{"compound": "Zr2BSe2", "space_group": "P-3m1", "method": "r2SCAN+rVV10", "net magnetization [μ_B/atom]": 0.00}
{"compound": "LiTlF4 (lithium thallium fluoride)", "space_group": "I4_1/a", "method": "r2SCAN+rVV10", "net magnetization [μ_B/atom]": 0.00}